{"compound": "RbOsH2Cl8", "space_group": "P-1", "method": "HSE06", "calculated energy band gap [eV]": 2.32}
{"compound": "Sc₄AuSbO", "space_group": "Cmcm", "method": "r²SCAN", "interband imaginary permittivity ε″ at 3 eV": 9.3, "interband imaginary permittivity ε″ at 5 eV": 6.2}
{"compound": "BaPtAg", "space_group": "P-6m2", "method": "r²SCAN", "elastic constant C11 [GPa]": 101, "elastic constant C12 [GPa]": 75.2, "elastic constant C13 [GPa]": 32.2, "elastic constant C33 [GPa]": 65.0, "elastic constant C44 [GPa]": 20.0}
{"compound": "Pt4Ag2InGa", "space_group": "P4/mmm", "method": "PBEsol", "cell volume per atom [A^3/atom]": 15.8}
{"compound": "ZrTiMoPd", "space_group": "F-43m", "method": "SevenNet-0 (machine-learned potential)", "bulk modulus B_0 [GPa]": 160}
{"compound": "K₃BiO₄(110) surface", "space_group": "P-1", "system": "7.6 Å thick layer", "method": "LDA", "remark": "doubtful: it includes the strain energy of another functional's geometry", "surface energy σ [J/m²]": 0.56}
{"compound": "CaZn₂Al₂", "space_group": "Cmme", "system": "substitutional silicon impurity at the aluminum site (SiAl) (5-fold site), 1 in every 12 substituted", "method": "r²SCAN", "D(E) averaged from about 0.4 eV below to about 0.4 eV above E_F [states/eV per atom]": 0.300}
{"compound": "triclinic BiTaO₄", "method": "r²SCAN", "wavenumber of the highest-lying longitudinal polar phonon [cm⁻¹]": 896}
{"compound": "Ga₂BiAs", "space_group": "I-42d", "method": "r2SCAN+rVV10", "As-site field-gradient asymmetry parameter": 0.00}
{"compound": "AgMg₂AlS₄", "space_group": "I-42m", "system": "electron carriers", "method": "HSE06+SOC", "maximum power factor per unit relaxation time (PF/τ) for Seebeck magnitudes ≥ 100 μV/K at 900 K [×10¹⁰ W/(m K² s)]": 11}
{"compound": "MnCoNiCd", "space_group": "F-43m", "method": "HSE06", "D(E) averaged from about 0.2 eV below to about 0.2 eV above E_F [states/eV per atom]": 0.441, "DOS spin polarization near E_F [%]": -39.42, "Voigt–Reuss–Hill shear modulus [GPa]": 27.87, "VRH Young's modulus [GPa]": 66.44, "C11 [GPa]": 41.25, "C12 [GPa]": 33.30}
{"compound": "CaGeN2", "space_group": "I-42d", "method": "derived from AFQMC on cohesion (with the RPA's size correction)", "correlation part of the cohesive energy [eV/atom]": 2.19}
{"compound": "GaAl3As2P2", "space_group": "Pm", "method": "PBEsol", "cell volume per atom [A^3/atom]": 21.6}
{"compound": "CuZnSe₂", "space_group": "Cm", "method": "r²SCAN", "bare conduction-electron plasma energy E_p [eV]": 3.22, "lowest bare plasma energy over all polarisations [eV]": 2.61, "lowest bulk plasmon energy [eV]": 2.03, "photon-energy span of the clear window above the plasmon [eV]": 0.10, "Q_LSP (−ε′/ε″) at 633 nm": 0.12, "α_s (opaque sample) [%]": 56}
{"compound": "InCrF₅", "space_group": "Immm", "method": "HSE06", "largest unsigned sphere-projected magnetic moment among chromium sites [Bohr magnetons]": 3.10}
{"compound": "TaNb3Mo4", "space_group": "Pmmm", "method": "HISS", "D(E) averaged from about 0.2 eV below to about 0.2 eV above E_F [states/eV per atom]": 0.546}
{"compound": "Zr₃Ti₂Al₄", "space_group": "C2/m", "method": "r²SCAN", "ΔH_f [eV/atom]": -0.38}
{"compound": "Ba₂(CO₃)F₂", "space_group": "Pbcn", "method": "r²SCAN", "mean atoms-in-molecules (AIM) charge on Ba [e]": 1.70, "mean atoms-in-molecules (AIM) charge on C [e]": 2.33, "mean atoms-in-molecules (AIM) charge on O [e]": -1.34, "mean atoms-in-molecules (AIM) charge on F [e]": -0.85}
{"compound": "Ba₅Mg", "space_group": "P4/mmm", "method": "r²SCAN", "PDOS(E_F) of barium 5d orbitals per eV per atom of Ba": 0.79}
{"compound": "La2Fe2GeSi", "space_group": "P4mm", "system": "neutral Ge vacancy, 24-atom cell, from the pure elements", "method": "SCAN", "remark": "doubtful: it includes the strain energy of another functional's geometry", "E_f [eV]": 4.11}
{"compound": "NiZn₄(121) surface", "space_group": "I4/m", "system": "top layer NiZn₄, then NiZn₄", "method": "r²SCAN", "scalar surface stress ½ Tr f (positive if tensile) [N/m]": 3.4}
{"compound": "TiWCu", "space_group": "P4/nmm", "system": "(110) in-plane biaxial strain of +3.6%", "method": "LDA", "D(E) averaged from about 0.2 eV below to about 0.2 eV above E_F [states/eV per atom]": 0.573}
{"compound": "TiS", "space_group": "P6₃/mmc", "system": "substitutional cobalt impurity at the titanium site (CoTi), 1 in every 18 substituted", "method": "HSEsol", "largest single-site spin moment (m_max) [Bohr magnetons]": 1.980}
{"compound": "ErAu₃", "space_group": "Pmmn", "method": "r²SCAN", "cell volume per atom [A^3/atom]": 19.3}
{"compound": "Zr6NbMoC8", "space_group": "C2/m", "system": "neutral Nb-on-Zr antisite (site 3 of 3), 48-atom cell", "method": "r²SCAN", "average displacement of first-nearest-neighbor atoms away from the defect site [Å]": -0.070, "largest displacement of a host atom [Å]": 0.149}
{"compound": "fcc Cs(100) surface", "system": "top layer Cs, then Cs", "method": "r²SCAN", "scalar surface stress ½ Tr f (positive if tensile) [N/m]": 0.1}
{"compound": "ordered Na₁.₅Li₀.₅ZrSe₃", "space_group": "C2/m", "method": "r²SCAN", "hole mass along the a-axis [m_e]": 0.49, "hole effective mass along the b axis [m_e]": 0.49, "m_h* (⊥ ab plane) [m_e]": 4.5}
{"compound": "Sr₅YZn₆", "space_group": "Cmmm", "method": "r²SCAN", "ΔH_f [eV/atom]": -0.18}
{"compound": "Ag₂PuS₃", "space_group": "Immm", "method": "r²SCAN", "cell volume per atom [A^3/atom]": 20.8}
{"compound": "AuAsO₃", "space_group": "C2/m", "system": "electron carriers", "method": "HSE06+SOC", "Seebeck coefficient S at T = 300 K and doping concentration 1e+18 cm⁻³ [μV K⁻¹]": -378, "Seebeck coefficient S at T = 300 K and doping concentration 1e+19 cm⁻³ [μV K⁻¹]": -190, "Seebeck coefficient S at T = 300 K and doping concentration 1e+20 cm⁻³ [μV K⁻¹]": -57}
{"compound": "Sc₅Sb₄Te", "space_group": "I4/m", "method": "r2SCAN+rVV10", "cell volume per atom [A^3/atom]": 25.1}
{"compound": "Na3Sc3Ga2N6", "space_group": "P-6", "system": "+1.6% biaxial strain in the (0001) plane", "method": "r²SCAN", "cell volume per atom [A^3/atom]": 13.7}